Computed values

Compound & Space group & System & Theory & Remark & Result \\
\hline
Pm-3m RuAl(110) on P4/mmm NbIr(110), fit 3 & - & - & r2SCAN+rVV10 & - & ideal work of separation 5.10 J/m2; shortest film–substrate distance 2.45 Å; contact potential difference (CPD) 0.198 eV \\
RbGeBr3 & Pna21 & - & r2SCAN+rVV10 shifted to the HSE06 gap & - & computed absorption onset energy minus bandgap 0.05 eV; absorption threshold for vertical transitions at α = 10 μm⁻¹ 3.16 eV; optical absorption coefficient for vertical transitions at a wavelength of 589 nm 0.00 per μm; ideal solar conversion efficiency of a 0.5 micron thick PV cell without phonon-assisted absorption 11.1 % \\
RbSnAs & P3m1 & - & PET-MAD-S 1.6 (machine-learned potential) & without LO-TO splitting & highest-frequency Γ mode without LO–TO splitting 199 cm^-1 \\
PdY3O & #63 & - & DFT (r2SCAN) & - & bulk modulus K 90 GPa \\
Mg2Ba3As4 & #12 & - & PET-MAD-S 1.6 (machine-learned potential) & - & softest optical mode frequency at q = 0 (negative if unstable) 63.78 cm^-1 \\
VBiO3 & #14 & - & hybrid DFT (HSE06) & - & high-frequency relative permittivity 6.48; index of refraction 2.55; double refraction 0.058; below-gap reflectance 0.190; optical polarizability 9.27 Å³ per formula unit \\
Hf3Se4 & #12 & - & DFT (r2SCAN) & - & computed Eg^SOC 0.00 eV \\
ZnNi9V2 & #123 & - & DFT (r2SCAN) & - & product of resistivity and electron mean free path along the least favourable axis 47.1 ×10⁻¹⁶ Ω m² \\
PtCrTi2 & #225 & - & DFT (r2SCAN) & - & shortest Ti–Cr distance 2.66 Å; shortest Ti–Pt distance 2.66 Å \\
RbNa2Si17 & Fd-3m & - & DFT (r2SCAN) & - & DOS at the Fermi level 0.26 per eV per atom \\
In4As2Se3 & P1 & - & r2SCAN+rVV10 & - & density ρ 5.48 g cm⁻³; energy relative to the most stable decomposition products 4 meV/atom; cohesive energy of the solid 3.29 eV atom⁻¹ \\
RhClI2 & #12 & sheet, 1 layer & r2SCAN+D3(BJ) & - & cleaving energy 0.22 J/m2 \\